DFT results

chalcopyrite silver aluminum disulfide by SevenNet-l3i5 (machine-learned potential) → unit cell volume 347.5 Å³, number of atoms in the cell 16, volume per atom 21.72 Å³
AlGa3P3Sb (Pmm2, orthorhombic) by GFN1-xTB (tight binding) → unit cell volume 187.2 Å³, number of formula units Z 1